We ran PET-OMat-S (machine-learned potential) on NpP [Fm-3m] and found that its Hill shear modulus is 21.10 GPa, its Hill-averaged Young's modulus is 57.05 GPa, its elastic stiffness coefficient c11 is 198.8 GPa, its elastic stiffness coefficient c12 is -3.01 GPa, its elastic stiffness coefficient c44 is 0.81 GPa and its VRH Poisson's ratio is 0.352.

We ran r2SCAN on ordered Hf0.25Zr0.75C [Pm-3m] and found that its N(EF) with SOC is 0.12 per eV per atom and its spin-orbit-corrected cohesive energy E_coh is 7.68 eV/atom.

When CoGa4Al [I4/mcm] is calculated with r2SCAN, the ratio of absorption cross-section to particle volume for a small sphere suspended in water at wavelengths of 400 to 700 nm is 7.0 μm²/μm³ and the ratio of absorption cross-section to particle volume for a small sphere suspended in water at wavelengths of 700 to 1350 nm is 2.3 μm²/μm³.

We ran r2SCAN on HfPdGa [P-62c] and found that its plasma frequency is 1.9 eV, its root-mean-square Fermi velocity is 0.25 ×10⁶ m/s, its total density of states at EF (spin up + spin down) is 0.35 per eV per atom, its electron-phonon coupling strength is 0.56, its transport e-ph coupling strength (λtr) is 0.68 and its phonon energy at which the cumulative transport electron-phonon coupling reaches half its total is 8.9 meV.

When the (100) surface of GeTe [Pnma] (ending in Ge over Te) is calculated with r2SCAN+rVV10, the cleavage energy is 28.1 meV Å⁻² and the mean of the two principal surface stresses (tension positive) is 0.1 N/m.

We ran r2SCAN on ScNi2Al [Fm-3m] and found that its imaginary part of the interband dielectric function at 3 eV is 12 and its imaginary part of the interband dielectric function at 5 eV is 12.

When ordered In0.75Ga1.25O3 [Ia-3d] is calculated with r2SCAN, the In 5s electron count per atom (filled states) is 0.6, the centre of gravity of the occupied In 5s states with respect to the top of the valence band is -4.41 eV, the In 5p electron count per atom (filled states) is 0.7, the centre of gravity of the occupied In 5p states with respect to the top of the valence band is -2.74 eV, the Ga 4s electron count per atom (filled states) is 0.5 and the centre of gravity of the occupied Ga 4s states with respect to the top of the valence band is -5.21 eV.

When ordered BaAgSb0.5P0.5 [P-6m2] (absolute temperature 300 K) is calculated with r2SCAN+rVV10 (remark: These force constants put the top of the spectrum at 240 cm⁻¹, where frozen waves give 228, so the fit is doubtful), the intragrain lattice thermal conductivity along a for a grain size of 100 nm is 1.6 W/m·K, the intragranular κ_lat along the b axis (grain size 100 nm) is 1.6 W/m·K and the κL along c in a single 100 nm grain is 1.2 W/m·K.

We ran r2SCAN on La4Pd12Cu [Im-3m] and found that its electron-phonon coupling strength is 0.12, its relative contribution of the three lowest phonon branches to λ is 24 %, its Tc is 0.00 K, its Tc (anisotropic) is 0.00 K, its electronic heat capacity coefficient renormalised by electron-phonon coupling is 8.5 mJ/(K² mol of formula units) and its total density of states at EF (spin up + spin down) is 0.19 per eV per atom.

We ran r2SCAN on the 193Ir Mössbauer spectrum of CoRuIr2 [I4/mmm] and found that its Ir IS vs. Ir metal is 0.81 mm/s.

We ran r2SCAN+rVV10 on RbHg2InTe4 [I222] and found that its average electron effective mass is 0.26 m0.

We ran r2SCAN on ZnIn2GeO6 [R3] and found that its maximum thickness-shear electromechanical coupling coefficient k² is 7.8 %, its maximum clamped-film piezoelectric constant e31,f is 0.92 C/m2 and its max. energy harvesting FoM is 6.5 GPa.

We ran r2SCAN with spin–orbit coupling on holes in LaNbO4 [I41/a] and found that its maximum PF/τ at 300 K is 27 ×10¹⁰ W/(m K² s), its maximum PF/τ at 600 K is 31 ×10¹⁰ W/(m K² s) and its maximum PF/τ at 900 K is 31 ×10¹⁰ W/(m K² s).

We ran r2SCAN on Ti3Co4 [I4/mmm] and found that its B0 is 156 GPa.

When Fm-3m YSb(100) grown on P4132 Ta3Al2C(100) is calculated with r2SCAN+rVV10, the minimum interfacial distance is 2.26 Å and the contact potential difference is -0.13 eV.

When orthorhombic molybdenum monoboride ([010] axis strained uniaxially by +0.8%) is calculated with PET-MAD-S 1.6 (machine-learned potential), the E_strain is 0.689 meV atom⁻¹ and the axial stress under uniaxial loading (tensile positive) is 2.569 GPa.

When MoZn6 [Fm-3m] is calculated with r2SCAN, the 4d-projected local density of states at the Fermi level per eV per molybdenum atom is 1.83 and the 3d-projected local density of states at the Fermi level per eV per zinc atom is 0.015.

We ran r2SCAN+rVV10 on C12H18Cl2N2O2 [P-1] and found that its atomic volume is 9.4 Å³ per atom.

When ordered Ge0.75Si0.25O2 [P2/m] is calculated with vdW-DF3-opt1, the atomic volume is 9.0 Å³ per atom.

We ran r2SCAN on tricalcium aluminate (Ca3Al2O6) [R-3] and found that its high-frequency dielectric constant ε∞ (r2SCAN) is 3.02.

When LiH2SI [Pmma] is calculated with r2SCAN shifted to the HSE06 gap with spin–orbit coupling, the absorption threshold for vertical transitions at α = 1 μm⁻¹ is 4.84 eV, the computed absorption onset energy minus bandgap is 0.35 eV, the absorption threshold for vertical transitions at α = 10 μm⁻¹ is 5.09 eV, the direct absorption coefficient at 589 nm is 0.00 per μm and the ideal PCE at 0.5 μm absorber thickness (direct transitions only) is 0.0 %.

We ran r2SCAN on migration of the silicon interstitial in zinc blende gallium antimonide (doubly positive) and found that its 3D migration barrier is 1.35 eV.

When Mg5Ag4Ge [P4/mmm] is calculated with r2SCAN, the principal EFG component Vzz at the Ge site is -3.26 ×10²¹ V/m², the quadrupole asymmetry parameter for germanium is 0.00, the modulus of the germanium nuclear quadrupole coupling e²Qq/h is 15.5 MHz and the frequency of the uppermost Ge NQR line is 2.58 MHz.

When Ca3AlTi2Si3O14F [P-1] is calculated with r2SCAN shifted to the HSE06 gap, the zero-frequency electronic refractive index is 1.85, the ion-clamped dielectric constant is 3.41, the refractive index at a wavelength of 589 nm is 1.88, the optical anisotropy Δn in the long-wavelength limit is 0.108, the 589 nm birefringence is 0.126 and the Abbe coefficient is 32.